{"formula": "amorphous Si3N4", "case": "Rh on Si's site", "xc": "hybrid DFT (HSE06)", "remark": "this method missed its lab check in oxides; a learned potential made the glass", "trap level σ over sites (vertical transition +1 → 0, energies from E_v) [eV]": 0.42, "trap level σ over sites (vertical transition 0 → +1, energies from E_v) [eV]": 0.28, "trap level σ over sites (vertical transition 0 → -1, energies from E_v) [eV]": 0.47, "trap level σ over sites (vertical transition -1 → 0, energies from E_v) [eV]": 0.36, "trap level σ over sites (vertical transition -1 → -2, energies from E_v) [eV]": 0.39, "trap level σ over sites (vertical transition -2 → -1, energies from E_v) [eV]": 0.71}
{"formula": "amorphous indium-gallium-zinc-oxygen (14.3 at.% In, 14.3 at.% Ga, 14.3 at.% Zn and 57.1 at.% O)", "case": "Pt atom occupying an In site", "xc": "hybrid DFT (HSE06)", "remark": "this method missed its lab check; a learned potential made the glass; only 2 of 6 sites gave a value", "trap level σ over sites (vertical transition -2 → -3, energies from E_v) [eV]": 0.31}
{"formula": "amorphous titanium-oxygen (33.3 at.% Ti and 66.7 at.% O)", "case": "Co atom occupying a Ti site", "xc": "hybrid DFT (HSE06)", "remark": "this method missed its lab check; a learned potential made the glass", "trap level σ over sites (vertical transition -1 → 0, energies from E_v) [eV]": 0.30, "trap level σ over sites (vertical transition -1 → -2, energies from E_v) [eV]": 0.24, "trap level σ over sites (vertical transition -2 → -1, energies from E_v) [eV]": 0.34}
{"formula": "amorphous In2O3", "case": "interstitial O", "xc": "hybrid DFT (HSE06)", "remark": "this method missed its lab check; a learned potential made the glass; only 3 of 6 sites gave a value", "trap level σ over sites (vertical transition -1 → 0, energies from E_v) [eV]": 0.03}
{"formula": "amorphous Si4O5N2", "case": "La on Si's site", "xc": "hybrid DFT (HSE06)", "remark": "this method missed its lab check in oxides; a learned potential made the glass; HSE06 spreads holes too much in silica; only 3 of 6 sites gave a value", "trap level σ over sites (vertical transition -1 → 0, energies from E_v) [eV]": 0.26}
{"formula": "amorphous La2O3", "case": "interstitial Cu", "xc": "hybrid DFT (HSE06)", "remark": "this method missed its lab check; a learned potential made the glass", "trap level σ over sites (vertical transition +2 → +1, energies from E_v) [eV]": 0.33, "trap level σ over sites (vertical transition 0 → +1, energies from E_v) [eV]": 0.55, "trap level σ over sites (vertical transition 0 → -1, energies from E_v) [eV]": 0.31, "trap level σ over sites (vertical transition -1 → 0, energies from E_v) [eV]": 0.29}
{"formula": "amorphous aluminum-oxygen (40 at.% Al and 60 at.% O)", "case": "Ag atom occupying an Al site", "xc": "hybrid DFT (HSE06)", "remark": "this method missed its lab check; a learned potential made the glass", "trap level σ over sites (vertical transition 0 → -1, energies from E_v) [eV]": 0.52, "trap level σ over sites (vertical transition -1 → 0, energies from E_v) [eV]": 0.51, "trap level σ over sites (vertical transition -1 → -2, energies from E_v) [eV]": 0.65, "trap level σ over sites (vertical transition -2 → -1, energies from E_v) [eV]": 0.33}